First-principles data

When intermetallic TiRu3RhAl3 [Amm2] is calculated with DFT-r2SCAN, the conventional cell volume (16 atoms) is 216.4 Å³ and the volume per atom is 13.52 Å³.
When Ca3GeS5 [Cmc2_1] is calculated with DFT-r2SCAN, the conventional cell volume (36 atoms) is 822.2 Å³.
When Ti2TaMoC3 (titanium tantalum molybdenum carbide) [P-1] is calculated with DFT-r2SCAN, the conventional cell volume is 164.5 Å³ and the number of formula units Z is 2.
We ran Tersoff (force field) on SiGe [Pmma] and found that its conventional cell volume is 85.10 Å³ and its number of atoms in the cell is 4.
When intermetallic Nb2TaW6 [C2/m] is calculated with DFT-r2SCAN, the conventional cell volume (18 atoms) is 296.4 Å³.
We ran DFT (LDA) on F [Cmce] and found that its conventional cell volume is 78.01 Å³, its number of atoms in the cell is 8 and its volume per atom is 9.752 Å³.
We ran r²SCAN+D3(BJ) on Ni3GeS2 [P6_3/mmc] and found that its conventional cell volume is 177.2 Å³, its number of atoms in the cell is 12 and its volume per atom is 14.77 Å³.
When L12 Cu3Al [Pm-3m] is calculated with PET-OMat-S (machine-learned potential), the conventional cell volume (Z = 1) is 49.65 Å³.
When CuTlSSe [I212121] is calculated with DFT-PBEsol, the conventional cell volume is 374.1 Å³ and the number of formula units Z is 4.
We ran PBE+U on GdAuGe3 (gadolinium gold germanide) [Cmmm] and found that its conventional cell volume is 434.2 Å³ and its number of formula units Z is 4.
When intermetallic MgCoZn2 [I4/mmm] is calculated with DFT-r2SCAN, the conventional cell volume is 110.1 Å³ and the number of formula units Z is 2.
When CuAlSnF7 [P1] is calculated with r²SCAN+rVV10, the conventional cell volume is 266.2 Å³ and the number of formula units Z is 2.
We ran DFT-HSE06 on ThCr2Si2-type SrCo2Si2 and found that its conventional cell volume (10 atoms) is 162.8 Å³.
We ran DFT-PBEsol on Pb3Sn2SeTe4 [Imm2] and found that its conventional cell volume is 629.7 Å³, its number of atoms in the cell is 20 and its volume per atom is 31.48 Å³.
We ran DFT-HSE06 on intermetallic Mo2Sn3Pb [Fmm2] and found that its conventional cell volume (24 atoms) is 501.5 Å³.
When NiCo6Ag [P4/mmm] is calculated with EAM (force field), the conventional cell volume is 95.92 Å³ and the number of formula units Z is 1.
We ran PET-OMat-S (machine-learned potential) on skutterudite CeOs4P12 and found that its conventional cell volume is 535.6 Å³ and its number of atoms in the cell is 34.
When intermetallic IrAu [Pm-3m] is calculated with DFT-r2SCAN, the conventional cell volume is 31.93 Å³, the number of atoms in the cell is 2 and the volume per atom is 15.97 Å³.
We ran r²SCAN+rVV10 on BaS3 (barium sulfide) [P-42_1m] and found that its conventional cell volume is 196.8 Å³ and its number of atoms in the cell is 8.
When Nb3B4 (niobium boride) [Immm] is calculated with DFT-r2SCAN, the conventional cell volume (Z = 2) is 146.4 Å³.
When RuSi3 (ruthenium silicide) [C2/m] is calculated with DFT-r2SCAN, the conventional cell volume (32 atoms) is 466.9 Å³.
We ran PET-OMat-S (machine-learned potential) on LuCuSe2 [Pnma] and found that its conventional cell volume is 362.2 Å³ and its number of atoms in the cell is 16.
When NaNbS2 [P63/mmc] is calculated with DFT-PBE, the conventional cell volume is 143.7 Å³ and the number of atoms in the cell is 8.
When Hg2Zn3Se4Te [R3m] is calculated with SOGGA, the conventional cell volume (hexagonal axes) is 773.2 Å³ and the number of formula units Z is 3.
When ZrScC4 (zirconium scandium carbide) [P6/mmm] is calculated with DFT-r2SCAN, the conventional cell volume is 52.68 Å³ and the number of formula units Z is 1.
We ran DFT-PBEsol on Mn4Fe2PtNi3 [P4mm] and found that its conventional cell volume (Z = 1) is 114.0 Å³ and its volume per atom is 11.40 Å³.
When antifluorite K2S is calculated with PET-OMat-S+D3(BJ) (machine-learned potential), the conventional cell volume (12 atoms) is 395.5 Å³.
We ran WC on RuNi3 [Pm-3m] and found that its conventional cell volume (Z = 1) is 44.79 Å³.
We ran PET-OMat-S (machine-learned potential) on CoPdAs [P4/nmm] and found that its conventional cell volume is 84.33 Å³ and its number of atoms in the cell is 6.
When intermetallic Zr2TiAl3 [P6_3/mmc] is calculated with EAM (force field), the conventional cell volume is 226.0 Å³, the number of atoms in the cell is 12 and the volume per atom is 18.83 Å³.
When NdSF [P4/nmm] is calculated with DFT-r2SCAN, the conventional cell volume is 108.0 Å³ and the number of atoms in the cell is 6.
When Tm3Al5O12 garnet is calculated with HSE06+D3, the conventional cell volume is 1646 Å³ and the number of formula units Z is 8.